Calculated properties

* Cs2Mn3InF12 in R-3m: r2SCAN+U asymmetry parameter of the electric field gradient at In 0.00, magnitude of the In quadrupole coupling constant 69.7 MHz, highest nuclear quadrupole resonance frequency of indium 11.6 MHz
* BaSr2LaIr in P4/mmm: r2SCAN asymmetry parameter of the electric field gradient at La 0.00, magnitude of the La quadrupole coupling constant 43.9 MHz, highest nuclear quadrupole resonance frequency of lanthanum 9.40 MHz
* MoMnPt2 in P4/mmm: r2SCAN asymmetry parameter of the electric field gradient at Mo 0.00, Mn-site V_zz -0.83 ×10²¹ V/m², asymmetry parameter of the electric field gradient at Mn 0.00
* hexagonal close-packed lanthanum: r2SCAN asymmetry parameter of the electric field gradient at La 0.00
* HfMnPt2 in P4/mmm: r2SCAN asymmetry parameter of the electric field gradient at Hf 0.00, Mn-site V_zz 1.25 ×10²¹ V/m², asymmetry parameter of the electric field gradient at Mn 0.00
* LiEu2(CN2)Br3 in Fd-3m: r2SCAN asymmetry parameter of the electric field gradient at C 0.00, N-site V_zz 1.16 ×10²¹ V/m², asymmetry parameter of the electric field gradient at N 0.00, magnitude of the N quadrupole coupling constant 0.571 MHz, highest nuclear quadrupole resonance frequency of nitrogen 0.429 MHz, Br-site V_zz -3.12 ×10²¹ V/m²
* HfCr3Pt12 in P4/mmm: r2SCAN asymmetry parameter of the electric field gradient at Hf 0.00
* Ba3SrS in Pm-3m: r2SCAN+rVV10 asymmetry parameter of the electric field gradient at Ba 0.00
* luzonite-type In0.75Ga0.25As in P-43m: r2SCAN+rVV10 asymmetry parameter of the electric field gradient at As 0.00, magnitude of the As quadrupole coupling constant 20.5 MHz, highest nuclear quadrupole resonance frequency of arsenic 10.3 MHz
* KLiRuF6 in P312: r2SCAN asymmetry parameter of the electric field gradient at Ru 0.00, magnitude of the Ru quadrupole coupling constant 281 MHz, highest nuclear quadrupole resonance frequency of ruthenium 84.4 MHz, F-site V_zz 13.0 ×10²¹ V/m², asymmetry parameter of the electric field gradient at F 0.28
* Ni2FeO4 in Fd-3m: r2SCAN+U asymmetry parameter of the electric field gradient at O 0.00, magnitude of the O quadrupole coupling constant 0.120 MHz, highest nuclear quadrupole resonance frequency of oxygen 0.036 MHz